First-principles data

When Fr2AgAuS2 in C2/m, no. 12 is calculated with DFT (PBEsol) (remark: doubtful: two programs disagree under PBEsol), the unit cell volume is 412.8 Å³, the number of atoms in the cell is 12 and the volume per atom is 34.40 Å³.
We ran DFT (PBEsol) on HfGaAl in Imma, no. 74 and found that its unit cell volume (12 atoms) is 198.4 Å³ and its volume per atom is 16.53 Å³.
We ran PBE+U on NaTlMnO2 in P21/c, no. 14 and found that its unit cell volume (Z = 4) is 326.4 Å³.
We ran LAK on Fr3KBr4 in Cmmm, no. 65 and found that its unit cell volume (16 atoms) is 757.5 Å³.
When Sn2SiGe3 in P3m1 is calculated with DFT (PBEsol), the unit cell volume is 156.3 Å³, the number of atoms in the cell is 6 and the volume per atom is 26.05 Å³.
When MgGaZrN3 in R3m is calculated with DFT (r2SCAN), the unit cell volume (hexagonal axes) is 208.3 Å³, the number of formula units Z is 3 and the volume per atom is 11.57 Å³.
We ran MS2 on YTe3 in Cmcm and found that its unit cell volume (Z = 4) is 477.4 Å³.
We ran DFT (r2SCAN) on CaY3 in P4/mmm and found that its unit cell volume is 142.0 Å³ and its number of formula units Z is 1.
When Zr2ZnGa3 in R-3m, no. 166 is calculated with PET-MAD-S 1.6 (machine-learned potential), the unit cell volume (hexagonal axes, 18 atoms) is 300.9 Å³ and the volume per atom is 16.71 Å³.
We ran DFT (r2SCAN) on Co7Al3 in C2/m, no. 12 and found that its unit cell volume (20 atoms) is 228.4 Å³.
We ran hybrid DFT (HSE06) on BaHfSe3 in P-1 and found that its unit cell volume (Z = 2) is 292.8 Å³.
We ran PET-OMat-S (machine-learned potential) on InGaN2 in P-4m2 and found that its unit cell volume is 55.24 Å³ and its number of formula units Z is 1.
We ran r2SCAN+rVV10 on cubic rubidium lead trichloride and found that its unit cell volume is 176.8 Å³ and its number of atoms in the cell is 5.
When Sn2Nb2O7 in C2/m, no. 12 is calculated with DFT (r2SCAN), the unit cell volume is 314.3 Å³ and the number of atoms in the cell is 22.
When Sn3Pb3S2Se4 in C2 is calculated with N12, the unit cell volume is 653.4 Å³ and the number of formula units Z is 2.
When Y2LuAlO in P4/mmm, no. 123 is calculated with DFT (r2SCAN), the unit cell volume is 102.4 Å³ and the number of atoms in the cell is 5.